First-principles data

| Crystal | Symmetry | Method | Result |
|---|---|---|---|
| CaLa₃Au₄ | I4/mmm | r2SCAN meta-GGA | E_hull 45 meV atom⁻¹; cohesive energy 4.29 eV atom⁻¹; DOS(EF) 0.71 per eV per atom; bare Sommerfeld coefficient 13.36 mJ/(mol K²); mass density 9.90 g cm⁻³; formation energy with SOC -0.862 eV atom⁻¹ |
| HfVGe | I4/mmm | r2SCAN meta-GGA | E_hull 0.0 meV atom⁻¹; cohesive energy 5.66 eV atom⁻¹; DOS(EF) 0.33 per eV per atom; bare Sommerfeld coefficient 2.31 mJ/(mol K²); mass density 10.06 g cm⁻³; formation energy with SOC -0.692 eV atom⁻¹ |
| LaFe2Si2 | I4/mmm | r2SCAN meta-GGA | E_hull 26 meV atom⁻¹; cohesive energy 5.00 eV atom⁻¹; DOS(EF) 0.53 per eV per atom; bare Sommerfeld coefficient 6.30 mJ/(mol K²); mass density 5.94 g cm⁻³ |
| Hf2ZrNiPd3As4 | Pm | r2SCAN meta-GGA | E_hull 18 meV atom⁻¹; cohesive energy 5.11 eV atom⁻¹; DOS(EF) 0.11 per eV per atom; bare Sommerfeld coefficient 2.9 mJ/(mol K²); mass density 9.72 g cm⁻³; formation energy with SOC -0.848 eV atom⁻¹ |
| Sr₂RhPt₃Si₄ | P4̄m2 | r2SCAN meta-GGA | E_hull 22 meV atom⁻¹; cohesive energy 5.45 eV atom⁻¹; DOS(EF) 0.46 per eV per atom; bare Sommerfeld coefficient 10.8 mJ/(mol K²); mass density 9.00 g cm⁻³; formation energy with SOC -0.970 eV atom⁻¹ |
| Zr2PS | R3m | r2SCAN meta-GGA | E_hull 100 meV atom⁻¹; cohesive energy 6.04 eV atom⁻¹; DOS(EF) 0.68 per eV per atom; bare Sommerfeld coefficient 6.36 mJ/(mol K²); mass density 5.53 g cm⁻³ |
| Cu₃GeCl₂F₆ | C2/m | r2SCAN meta-GGA | E_hull 42 meV atom⁻¹; cohesive energy 3.67 eV atom⁻¹; DOS(EF) 0.39 per eV per atom; bare Sommerfeld coefficient 11.0 mJ/(mol K²); mass density 4.42 g cm⁻³ |
| SrAgP | P6̄m2 | r2SCAN meta-GGA | E_hull 45 meV atom⁻¹; cohesive energy 3.53 eV atom⁻¹; DOS(EF) 0.10 per eV per atom; bare Sommerfeld coefficient 0.69 mJ/(mol K²); mass density 5.31 g cm⁻³ |
| Sc₂Fe₂GeSiB | Cm | r2SCAN meta-GGA | E_hull 166 meV atom⁻¹; cohesive energy 5.08 eV atom⁻¹; DOS(EF) 0.40 per eV per atom; bare Sommerfeld coefficient 6.51 mJ/(mol K²); mass density 5.12 g cm⁻³ |
| Co₂Rh₃ | Immm | r2SCAN meta-GGA | E_hull 62 meV atom⁻¹; cohesive energy 5.11 eV atom⁻¹; DOS(EF) 0.98 per eV per atom; bare Sommerfeld coefficient 11.60 mJ/(mol K²); mass density 11.05 g cm⁻³ |
| Zr₂Pt₉Sn | P4/mmm | r2SCAN meta-GGA | E_hull 0.0 meV atom⁻¹; cohesive energy 6.36 eV atom⁻¹; DOS(EF) 0.18 per eV per atom; bare Sommerfeld coefficient 5.2 mJ/(mol K²); mass density 17.47 g cm⁻³; formation energy with SOC -0.846 eV atom⁻¹ |
| Ti₄AgAu | P4/mmm | r2SCAN meta-GGA | E_hull 72 meV atom⁻¹; cohesive energy 4.38 eV atom⁻¹; DOS(EF) 0.43 per eV per atom; bare Sommerfeld coefficient 6.06 mJ/(mol K²); mass density 8.06 g cm⁻³; formation energy with SOC -0.216 eV atom⁻¹ |
| LaAg₄Zn₂ | I4/mmm | r2SCAN meta-GGA | E_hull 27 meV atom⁻¹; cohesive energy 2.82 eV atom⁻¹; DOS(EF) 0.47 per eV per atom; bare Sommerfeld coefficient 7.77 mJ/(mol K²); mass density 8.73 g cm⁻³ |
| InGe₆Se₈ | R3̄ | r2SCAN+rVV10 | E_hull 117 meV atom⁻¹; cohesive energy 3.46 eV atom⁻¹; DOS(EF) 0.38 per eV per atom; bare Sommerfeld coefficient 13.3 mJ/(mol K²); mass density 5.19 g cm⁻³ |
| Ni₆RhZn | P4/mmm | r2SCAN meta-GGA | E_hull 48 meV atom⁻¹; cohesive energy 4.41 eV atom⁻¹; DOS(EF) 0.73 per eV per atom; bare Sommerfeld coefficient 13.76 mJ/(mol K²); mass density 9.59 g cm⁻³ |
| SrCu₆Ga₄ | P6̄m2 | r2SCAN meta-GGA | E_hull 86 meV atom⁻¹; cohesive energy 3.48 eV atom⁻¹; DOS(EF) 0.36 per eV per atom; bare Sommerfeld coefficient 9.3 mJ/(mol K²); mass density 7.34 g cm⁻³ |
| AgPtO₃ | Fd3̄m | r2SCAN meta-GGA | E_hull 36 meV atom⁻¹; cohesive energy 3.84 eV atom⁻¹; DOS(EF) 0.54 per eV per atom; bare Sommerfeld coefficient 6.40 mJ/(mol K²); mass density 9.22 g cm⁻³; formation energy with SOC -0.445 eV atom⁻¹ |
| CaMg₄Pd₅ | P4/mmm | r2SCAN meta-GGA | E_hull 26 meV atom⁻¹; cohesive energy 3.62 eV atom⁻¹; DOS(EF) 0.38 per eV per atom; bare Sommerfeld coefficient 9.0 mJ/(mol K²); mass density 6.63 g cm⁻³ |
| La₂TiRh₄Si₃ | P4̄m2 | r2SCAN meta-GGA | E_hull 0.0 meV atom⁻¹; cohesive energy 5.89 eV atom⁻¹; DOS(EF) 0.51 per eV per atom; bare Sommerfeld coefficient 12.1 mJ/(mol K²); mass density 7.62 g cm⁻³ |
| Mn₂IrTe₆ | P3̄1m | r2SCAN+rVV10 | E_hull 34 meV atom⁻¹; cohesive energy 3.64 eV atom⁻¹; DOS(EF) 0.27 per eV per atom; bare Sommerfeld coefficient 5.76 mJ/(mol K²); mass density 7.64 g cm⁻³; formation energy with SOC -0.351 eV atom⁻¹ |
| BaZn₂Al₃ | P6/mmm | r2SCAN meta-GGA | E_hull 43 meV atom⁻¹; cohesive energy 2.85 eV atom⁻¹; DOS(EF) 0.39 per eV per atom; bare Sommerfeld coefficient 5.52 mJ/(mol K²); mass density 4.65 g cm⁻³ |
| YZnAl | C2/m | r2SCAN meta-GGA | E_hull 2 meV atom⁻¹; cohesive energy 3.58 eV atom⁻¹; DOS(EF) 0.45 per eV per atom; bare Sommerfeld coefficient 3.15 mJ/(mol K²); mass density 4.91 g cm⁻³ |
| Y2RhPd3Ga4 | P-4m2 | r2SCAN meta-GGA | E_hull 19 meV atom⁻¹; cohesive energy 4.59 eV atom⁻¹; DOS(EF) 0.57 per eV per atom; bare Sommerfeld coefficient 13.3 mJ/(mol K²); mass density 8.06 g cm⁻³ |
| Co₅ZnAl₄ | P4/mmm | r2SCAN meta-GGA | E_hull 32 meV atom⁻¹; cohesive energy 4.36 eV atom⁻¹; DOS(EF) 0.26 per eV per atom; bare Sommerfeld coefficient 6.2 mJ/(mol K²); mass density 6.80 g cm⁻³ |